At the PET-OMAD-S+D3(BJ) (machine-learned potential) level, YInAl2N4 in #82 (under biaxial strain of +3% in the (001) plane) shows a strain energy per atom of 6.864 meV/atom and a mean in-plane stress σ_∥ (positive = tensile) of 2.449 GPa.
At the DFT-PBEsol level, SrAgO2 in #123 (remark: without LO-TO splitting) shows a highest phonon wavenumber at q = 0 (without LO–TO splitting) of 564 1/cm.
At the HSE06+SOC level, holes in strontium metasilicate (SrSiO3) in #2 shows a S at carrier concentration 1e+18 cm⁻³ and T = 900 K of 745 uV/K, a S at carrier concentration 1e+19 cm⁻³ and T = 900 K of 547 uV/K, a S at carrier concentration 1e+20 cm⁻³ and T = 900 K of 348 uV/K and a S at carrier concentration 1e+21 cm⁻³ and T = 900 K of 142 uV/K.
According to DFT (r2SCAN), K3ClBr2 in P-3m1 (at 0.5 GPa) has an a of 4.555 angstrom, a c-axis length of 11.16 angstrom, a ρ_calc of 2.587 g/cm^3, an average nearest-neighbor distance of 3.205 angstrom, a minimum first-shell distance around Cl of 3.152 angstrom and a maximum first-shell Cl–neighbour separation r_max of 3.152 angstrom.
According to DFT (r2SCAN), MgTaCu2 in #123 (in the unit cell of MgTaRu2) has an average DOS within approximately ±0.2 eV of the Fermi level of 0.508 states/eV per atom and a ⟨v_F⟩ of 4.721 10⁵ m/s.
At the DFT (r2SCAN) level, chalcopyrite CuBS2 (for T = 300 K) shows a κ_lat (a axis) of 11 W/m-K, a κ_ph ∥ b of 11 W/m-K and a LTC along the c-axis of 13 W/m-K.
According to r2SCAN+SOC, holes in tungstic oxide (WO3) in #193 has a maximum PF/τ at 300 K of 25 ×10¹⁰ W/(m K² s), a maximum PF/τ at 600 K of 48 ×10¹⁰ W/(m K² s) and a maximum PF/τ at 900 K of 61 ×10¹⁰ W/(m K² s).
According to r2SCAN+rVV10, NbPt4S6Se4 in #156 has an average volume per atom of 20.2 A^3/atom.
According to r2SCAN shifted to the HSE06 gap, CsZnBe3F9 in P-6c2 has a refractive index perpendicular to the c axis at 589 nm of 1.39 and a refractive index along the c axis at 589 nm of 1.38.
At the r2SCAN with HSE06 band edges level, Cr on Zn's site in Zn2Si2AsP3 in C2 shows a number of singly occupied orbitals in the +1 charge state of 3, a number of singly occupied orbitals in the 0 charge state of 4 and a number of singly occupied orbitals in the -1 charge state of 5.
According to DFT (r2SCAN), LaSiO in P4/nmm has a net magnetization of 0.00 Bohr magnetons per atom.
At the r2SCAN+U+rVV10 level, Ga2TiF6 in #164 shows a Ga 4s electron count per atom (filled states) of 1.5, a centroid of the occupied Ga 4s PDOS (E_VBM = 0) of -3.36 eV, a Ga 4p electron count per atom (filled states) of 0.8, a centroid of the occupied Ga 4p PDOS (E_VBM = 0) of -4.41 eV, a Ti 3d electron count per atom (filled states) of 1.7 and a centroid of the occupied Ti 3d PDOS (E_VBM = 0) of -7.30 eV.
At the DFT (r2SCAN) level, Pd9Al2Sn in #123 shows an ε_2 at 3 eV excluding the intraband (Drude) term of 13 and an ε_2 at 5 eV excluding the intraband (Drude) term of 5.7.
At the DFT (LDA) level, K2HgBr3Cl in #8 shows a theoretical band gap of 1.77 eV.
According to DFT (r2SCAN), NaNd3GeS7 in #173 has an energy offset between the first and second valence bands of 0.00 eV.
At the DFT (r2SCAN) level, the 119Sn Mössbauer spectrum of Ga4SnS7 in #31 shows an isomer shift at Sn nuclei (CaSnO3 or SnO2 standard) of 3.55 mm/s, a Sn quadrupole splitting of 1.27 mm/s, a principal EFG component V_zz at the Sn site of -14.7 ×10²¹ V/m² and an asymmetry parameter of the electric field gradient at Sn of 0.49.
According to DFT (r2SCAN), melt-quenched amorphous Fe59Co16B25 (remark: a learned potential made the glass) has a volumetric mass density of 7.433 g/cm^3, a mean coordination number of 12.1, an average bond length of 2.430 angstrom and a ΔE_form of -0.00248 eV atom⁻¹.
At the DFT (r2SCAN) level, KCaIrH6 in #216 shows an average volume per atom of 11.8 A^3/atom.
According to r2SCAN+rVV10 with HSE06 band edges, O at the Sb position in aluminum antimonide (AlSb) (in the growth limit that most favours this defect) (remark: further charges may be stable) has a midgap formation energy of 3.34 eV.
According to r2SCAN+U, MgMn2(PO4)2F2 in #2 has a 44 component of the elastic stiffness tensor in Voigt notation of 61.1 GPa, a 55 component of the elastic stiffness tensor in Voigt notation of 64.1 GPa, a 66 component of the elastic stiffness tensor in Voigt notation of 45.3 GPa, a 14 component of the elastic stiffness tensor in Voigt notation of -6.2 GPa, a 15 component of the elastic stiffness tensor in Voigt notation of -30.7 GPa and a 16 component of the elastic stiffness tensor in Voigt notation of -3.4 GPa.
At the r2SCAN+rVV10 shifted to the HSE06 gap level, C11H10N2O3 in #11 shows a static refractive index n(0) of 1.88, a high-frequency dielectric constant ε_∞ of 3.53, an optical constant n at 589 nm of 2.00, a static electronic birefringence of 0.771, a birefringence (λ = 589 nm) of 1.002 and an optical absorption edge at 1 μm⁻¹ (direct transitions only) of 3.35 eV.
According to r2SCAN+U, CuFeAlO4 in P4122 (at 600 K) has a phonon frequency below which 50% of the heat is carried for a grain size of 100 nm of 62 1/cm and a phonon frequency below which 90% of the heat is carried for a grain size of 100 nm of 300 1/cm.
At the DD-RSH-CAM level, Nb at the Hf position in perovskite calcium hafnium sulfide shows an ε(0/+) − E_v of 1.32 eV, an E_c − ε(0/+) of 1.26 eV, an ε(-/0) − E_v of 1.79 eV, an E_c − ε(-/0) of 0.78 eV, an ε(2-/-) − E_v of 2.35 eV and an E_c − ε(2-/-) of 0.22 eV.
According to r2SCAN+rVV10, Th3P4-type Nd3Te4 has a bare plasma frequency ω_pl of 2.42 eV, a v_F,rms of 3.24 ×10⁵ m/s and a bulk resistivity × electron mean free path of 27.6 ×10⁻¹⁶ Ω m².
According to r2SCAN+rVV10 shifted to the HSE06 gap, RbCaNpCl6 in #163 has a static refractive index n(0) of 1.61, a high-frequency dielectric constant ε_∞ of 2.60, an optical constant n at 589 nm of 1.63, a static electronic birefringence of 0.035, a birefringence (λ = 589 nm) of 0.040 and an Abbe's number of 45.
According to DFT (r2SCAN), SrCd2Au2Al2 in R-3m has an average volume per atom of 22.4 A^3/atom.
According to r2SCAN+rVV10, HgAsBr in #11 has a theoretical min. direct gap (incl. SOC) of 1.58 eV.
At the r2SCAN+rVV10 level, glassy Sb36Te39Se25 (remark: a learned potential made the glass) shows an average Born effective charge of Sb of 3.59 e, an average Born effective charge of Se of -2.69 e and an average Born effective charge of Te of -1.68 e.
At the hybrid DFT (HSE06) level, F at the O position in yttrium orthovanadate (YVO4) in #63 (Wyck. 8f, x/a = 0, y/b = 0.26, z/c = 0.06) shows an ε(0/+) − E_v of 3.08 eV and an E_c − ε(0/+) of 1.79 eV.
According to r2SCAN+U, TlHgUBr6 in #163 has a mean Bader atomic volume of thallium of 34.8 Å3, a mean Bader atomic volume of mercury of 42.8 Å3, a mean Bader atomic volume of uranium of 18.9 Å3 and a mean Bader atomic volume of bromine of 41.0 Å3.
At the PBEsol+DMFT level, lead iron tantalate (Pb2FeTaO6) in #123 (-3.6% biaxial strain parallel to (110), zero out-of-plane strain) (remark: not the ground state) shows a largest long-lived d-shell local moment in the paramagnetic state of 4.593 Bohr magnetons and a maximum short-time (τ = 0) d-shell moment of 4.631 Bohr magnetons.
According to DFT (r2SCAN), La4RhAgAu2 in #166 has a L* of 77, an a* of -1, a b* (CIELAB color) of 2 and a chroma in the CIE L*a*b* colour space of 2.